First-principles data

Q: What does r2SCAN+rVV10 with HSE06 band edges give for substitutional magnesium on the aluminum site in AlTbSr2Se5 [Cmc21, #36]?
A: The photoluminescence linewidth at 300 K for recombination of a conduction-band electron with the defect in charge state 0 is 0.50 eV.

Task: estimate the r2SCAN result for Al5AuPtSr [Imm2, #44].
Answer: ε″ (interband, 3 eV) 16 and ε″ (interband, 5 eV) 5.5

Q: What does r2SCAN give for AlTa2C [R3m, #160]?
A: The product of resistivity and electron mean free path along the least favourable axis is 52.2 ×10⁻¹⁶ Ω m².

Task: estimate the r2SCAN result for Ir4ZrCaSi4 [P4/mmm, #123].
Answer: calculated fundamental gap including spin–orbit effects 0.00 eV

Task: estimate the r2SCAN result for Sm2SCl4 [C2/c].
Answer: electron Fröhlich coupling constant 4.24, conduction-band polaron binding energy 134 meV and mean energy of the longitudinal polar phonons 30 meV

Task: estimate the r2SCAN result for CsRb3Ge2Cl6Br2 [Amm2].
Answer: ΔH_mix relative to Cs2GeCl3Br (I4mm) and Rb2GeCl3Br (I4mm) -0.490 meV atom⁻¹

Task: estimate the HSE06 result for Ga4CaO7 [C2/c, #15].
Answer: magnetization M 0.0 μB per atom

Q: What does r2SCAN give for Sn2Pt5Y [Immm, #71]?
A: The enthalpy of formation is -0.8 eV/atom.